Simulation summary

When Ac2CoSi (R3m) is calculated with r2SCAN+rVV10, the cell volume V (hexagonal axes, 12 atoms) is 358.2 Å³.
We ran r²SCAN on SrCa3O4 (Cmmm) and found that its cell volume V is 233.8 Å³ and its number of formula units Z is 2.
When RbCuSe (P6_3/mmc) is calculated with PET-MAD-S 1.6 (machine-learned potential), the cell volume V (Z = 2) is 157.1 Å³.
We ran r²SCAN on antiperovskite Sc3InN and found that its cell volume V is 88.55 Å³ and its number of formula units Z is 1.